r2SCAN meta-GGA gives Pt₅Sb (No. 65) an elastic constant (C11) of 256 GPa, an elastic constant (C12) of 228 GPa, an elastic constant (C13) of 209 GPa, an elastic constant (C22) of 254 GPa, an elastic constant (C23) of 194 GPa and an elastic constant (C33) of 270 GPa.
r2SCAN meta-GGA gives Cu₉Mg₂Gd (No. 194) an elastic constant (C11) of 175 GPa, an elastic constant (C12) of 80.7 GPa, an elastic constant (C13) of 77.4 GPa, an elastic constant (C33) of 186 GPa and an elastic constant (C44) of 42.8 GPa.
r2SCAN meta-GGA predicts that PdNi₃TiHf₂As₄ (No. 6) has an elastic constant (C11) of 213 GPa, an elastic constant (C12) of 104 GPa, an elastic constant (C13) of 93.4 GPa, an elastic constant (C22) of 226 GPa, an elastic constant (C23) of 110 GPa and an elastic constant (C33) of 269 GPa.
r2SCAN meta-GGA gives CaNi2P2 (P4/nmm) an elastic constant (C11) of 191 GPa, an elastic constant (C12) of 79.8 GPa, an elastic constant (C13) of 95.4 GPa, an elastic constant (C33) of 211 GPa, an elastic constant (C44) of 66.0 GPa and an elastic constant (C66) of 43.9 GPa.
r2SCAN+rVV10 gives AuBi₂F₁₂ (No. 2) an elastic constant (C44) of 12.6 GPa, an elastic constant (C55) of 15.7 GPa, an elastic constant (C66) of 4.4 GPa, an elastic constant (C14) of -2.6 GPa, an elastic constant (C15) of -3.0 GPa and an elastic constant (C16) of -1.3 GPa.
r2SCAN meta-GGA gives CdAg₂GeS₄ (No. 33) an elastic constant (C11) of 81.3 GPa, an elastic constant (C12) of 48.6 GPa, an elastic constant (C13) of 47.1 GPa, an elastic constant (C22) of 75.1 GPa, an elastic constant (C23) of 42.6 GPa and an elastic constant (C33) of 96.6 GPa.
r2SCAN meta-GGA predicts that ordered Mg₀.₅Zn₀.₅Al₃ (No. 38) has an elastic constant (C44) of 39.5 GPa, an elastic constant (C55) of 43.9 GPa and an elastic constant (C66) of 41.9 GPa.
r2SCAN+rVV10 gives AlSiS (R-3m) an elastic constant (C11) of 134 GPa, an elastic constant (C12) of 37.9 GPa, an elastic constant (C13) of 15.7 GPa, an elastic constant (C33) of 45.2 GPa, an elastic constant (C44) of 13.8 GPa and an elastic constant (C14) of -1.7 GPa.
r2SCAN+U predicts that Mn2O3 (C2/c) has an elastic constant (C44) of 70.9 GPa, an elastic constant (C55) of 103 GPa, an elastic constant (C66) of 56.0 GPa, an elastic constant (C15) of -7.9 GPa, an elastic constant (C25) of 13.1 GPa and an elastic constant (C35) of 2.8 GPa.
r2SCAN meta-GGA gives V4Mo3Cr2 (C2/m) an elastic constant (C11) of 405 GPa, an elastic constant (C12) of 153 GPa, an elastic constant (C13) of 155 GPa, an elastic constant (C22) of 334 GPa, an elastic constant (C23) of 227 GPa and an elastic constant (C33) of 326 GPa.
r2SCAN meta-GGA gives Ni₂CoNb (No. 38) an elastic constant (C11) of 382 GPa, an elastic constant (C12) of 130 GPa, an elastic constant (C13) of 109 GPa, an elastic constant (C22) of 369 GPa, an elastic constant (C23) of 155 GPa and an elastic constant (C33) of 353 GPa.
r2SCAN meta-GGA gives Ag₃Ni₂La₂ (No. 12) an elastic constant (C11) of 100 GPa, an elastic constant (C12) of 65.1 GPa, an elastic constant (C13) of 54.8 GPa, an elastic constant (C22) of 103 GPa, an elastic constant (C23) of 69.8 GPa and an elastic constant (C33) of 109 GPa.
r2SCAN meta-GGA predicts that AgMgS₂O₈ (No. 14) has an elastic constant (C11) of 97.1 GPa, an elastic constant (C12) of 51.2 GPa, an elastic constant (C13) of 34.4 GPa, an elastic constant (C22) of 131 GPa, an elastic constant (C23) of 53.3 GPa and an elastic constant (C33) of 91.5 GPa.
r2SCAN meta-GGA predicts that SnMo₃Nb₃Si (No. 146) has an elastic constant (C11) of 358 GPa, an elastic constant (C12) of 136 GPa, an elastic constant (C13) of 147 GPa, an elastic constant (C33) of 342 GPa, an elastic constant (C44) of 123 GPa and an elastic constant (C14) of 18.8 GPa.
r2SCAN meta-GGA gives Ti3Ni3N (Fd-3m) an elastic constant (C11) of 390 GPa, an elastic constant (C12) of 129 GPa and an elastic constant (C44) of 98.8 GPa.
r2SCAN meta-GGA predicts that GaMoVC (No. 186) has an elastic constant (C11) of 345 GPa, an elastic constant (C12) of 94.8 GPa, an elastic constant (C13) of 149 GPa, an elastic constant (C33) of 312 GPa and an elastic constant (C44) of 153 GPa.
r2SCAN+rVV10 gives CsRb3Cu2As2 (Pm) an elastic constant (C44) of 19.3 GPa, an elastic constant (C55) of 12.6 GPa, an elastic constant (C66) of 7.6 GPa, an elastic constant (C15) of -6.0 GPa, an elastic constant (C25) of 6.1 GPa and an elastic constant (C35) of 2.3 GPa.
r2SCAN meta-GGA gives CaIrInGa (C2/m) an elastic constant (C11) of 92.5 GPa, an elastic constant (C12) of 48.9 GPa, an elastic constant (C13) of 42.2 GPa, an elastic constant (C22) of 104 GPa, an elastic constant (C23) of 88.6 GPa and an elastic constant (C33) of 102 GPa.
r2SCAN+rVV10 and r2SCAN gives ordered CdSe₀.₅S₀.₅ (No. 122) an elastic constant (C11) of 69.5 GPa, an elastic constant (C12) of 53.2 GPa, an elastic constant (C13) of 53.2 GPa, an elastic constant (C33) of 69.4 GPa, an elastic constant (C44) of 23.2 GPa and an elastic constant (C66) of 22.8 GPa.
r2SCAN+U+rVV10 gives C₂H₁₄F₂Fe₂N₂O₁₀S₂ (No. 2) an elastic constant (C44) of 20.8 GPa, an elastic constant (C55) of 15.4 GPa, an elastic constant (C66) of 23.0 GPa, an elastic constant (C14) of 1.0 GPa, an elastic constant (C15) of 1.6 GPa and an elastic constant (C16) of -1.9 GPa.
r2SCAN+rVV10 gives La₄N₂Se₃ (No. 15) an elastic constant (C11) of 125 GPa, an elastic constant (C12) of 42.2 GPa, an elastic constant (C13) of 46.4 GPa, an elastic constant (C22) of 141 GPa, an elastic constant (C23) of 46.1 GPa and an elastic constant (C33) of 92.7 GPa.
r2SCAN+rVV10 predicts that InYTe₂ (No. 12) has an elastic constant (C44) of 14.4 GPa, an elastic constant (C55) of 26.2 GPa, an elastic constant (C66) of 5.8 GPa, an elastic constant (C15) of 2.3 GPa, an elastic constant (C25) of 7.2 GPa and an elastic constant (C35) of -4.0 GPa.
r2SCAN meta-GGA predicts that Er4Pt9Al24 (P-1) has an elastic constant (C24) of -1.0 GPa, an elastic constant (C25) of 0.0 GPa, an elastic constant (C26) of -1.3 GPa, an elastic constant (C34) of -0.4 GPa, an elastic constant (C35) of 0.5 GPa and an elastic constant (C36) of -1.4 GPa.
r2SCAN+U predicts that MoHf₂O₆ (No. 2) has an elastic constant (C11) of 458 GPa, an elastic constant (C12) of 189 GPa, an elastic constant (C13) of 157 GPa, an elastic constant (C22) of 276 GPa, an elastic constant (C23) of 185 GPa and an elastic constant (C33) of 403 GPa.